First-principles data

We ran DFT-LDA on SnS (tin monosulfide) (P63mc) and found that its unit cell volume is 98.38 Å³ and its number of atoms in the cell is 4.
We ran PET-OMat-S+D3(BJ) (machine-learned potential) on LiSrTiH6 (F-43m) and found that its unit cell volume (36 atoms) is 433.3 Å³.
When GaF3 (R-3c) is calculated with DFT (PBEsol), the unit cell volume (hexagonal axes, Z = 6) is 283.0 Å³.
We ran r2SCAN meta-GGA on LaNb8O14 (Pbam) and found that its unit cell volume (46 atoms) is 564.0 Å³.
When TiMnGe2 (Pbam) is calculated with r2SCAN meta-GGA, the unit cell volume is 710.9 Å³ and the number of atoms in the cell is 48.
When Hf3Mg2 (R-3m) is calculated with DFT (PBEsol), the unit cell volume (hexagonal axes) is 313.9 Å³ and the number of atoms in the cell is 15.
We ran rigid-ion Morse (force field) on MgZnO2 (C2/m) and found that its unit cell volume (24 atoms) is 222.9 Å³.
When YSeF (yttrium fluoroselenide) (P4/nmm) is calculated with SevenNet-0 (machine-learned potential), the unit cell volume (6 atoms) is 107.9 Å³.
When TaIr (P4/mmm) is calculated with PET-OMat-S (machine-learned potential), the unit cell volume (Z = 1) is 32.27 Å³.
When AgAlSiTeSe3 (P1) is calculated with PET-OMAD-S (machine-learned potential), the unit cell volume (Z = 1) is 176.8 Å³ and the volume per atom is 25.25 Å³.
We ran DFT (PBEsol) on MgZn4S5 (R3m) and found that its unit cell volume (hexagonal axes) is 595.8 Å³ and its number of formula units Z is 3.
When MgCu2SiS2Se2 (Fmm2) is calculated with PET-OMAD-S (machine-learned potential), the unit cell volume is 633.0 Å³ and the number of formula units Z is 4.
When Ti6Al2O (P-3m1) is calculated with r2SCAN meta-GGA, the unit cell volume (9 atoms) is 135.0 Å³ and the volume per atom is 15.00 Å³.
When MgBeSnPbP4 (Aem2) is calculated with r2SCAN meta-GGA, the unit cell volume is 733.6 Å³, the number of atoms in the cell is 32 and the volume per atom is 22.93 Å³.
We ran HSE06 hybrid DFT on MgBi2O4 (C2/m) and found that its unit cell volume is 205.1 Å³ and its number of atoms in the cell is 14.
We ran MACE-MPA-0 (machine-learned potential) on full-Heusler TiRu2Al and found that its unit cell volume is 228.0 Å³, its number of atoms in the cell is 16 and its volume per atom is 14.25 Å³.
When MnVF6 (P21/c) is calculated with r2SCAN meta-GGA, the unit cell volume (16 atoms) is 212.2 Å³ and the volume per atom is 13.26 Å³.
When CsInO2 (I-42d) is calculated with r2SCAN meta-GGA, the unit cell volume (16 atoms) is 336.5 Å³.
When Ag2CdSnS2Se2 (Ama2) is calculated with r2SCAN meta-GGA, the unit cell volume is 851.8 Å³, the number of atoms in the cell is 32 and the volume per atom is 26.62 Å³.
We ran r2SCAN meta-GGA on zircon-type calcium chromate and found that its unit cell volume is 326.9 Å³ and its number of atoms in the cell is 24.
When Ge2HfTiO6 (R3m) is calculated with r2SCAN meta-GGA, the unit cell volume (hexagonal axes) is 393.5 Å³, the number of formula units Z is 3 and the volume per atom is 13.12 Å³.
When VWGe2Si2 (Amm2) is calculated with PET-OMat-S (machine-learned potential), the unit cell volume (Z = 2) is 171.0 Å³ and the volume per atom is 14.25 Å³.
When Nb4Ru4CN3 (I4mm) is calculated with DFT (PBEsol), the unit cell volume is 283.7 Å³ and the number of formula units Z is 2.
When La2YIn3Te6 (C2/m) is calculated with r2SCAN+rVV10, the unit cell volume (Z = 2) is 849.8 Å³.
We ran RPBE on Lu2AgCuS4 (Pm) and found that its unit cell volume (8 atoms) is 178.8 Å³.
We ran r2SCAN+rVV10 on Mg(SO3F)2·2H2O (P-1) and found that its unit cell volume is 182.1 Å³ and its number of formula units Z is 1.
We ran DFT (PBE) on Ni2AlFe (P4/mmm) and found that its unit cell volume is 47.08 Å³, its number of atoms in the cell is 4 and its volume per atom is 11.77 Å³.
When Fe4Co3Pd (Im-3m) is calculated with EAM (force field), the unit cell volume (16 atoms) is 189.1 Å³.
When Lu2Ga2P2SbAs (P2) is calculated with N12, the unit cell volume is 178.3 Å³ and the number of formula units Z is 1.
We ran DFT-LDA on RhTaO4 (Cmmm) and found that its unit cell volume (Z = 2) is 129.8 Å³ and its volume per atom is 10.82 Å³.
We ran HSE06+D3 on urea (CH4N2O) and found that its unit cell volume (Z = 2) is 141.9 Å³ and its volume per atom is 8.871 Å³.
When Y2FeNi9 (Cmmm) is calculated with r2SCAN meta-GGA, the unit cell volume is 322.3 Å³ and the number of formula units Z is 2.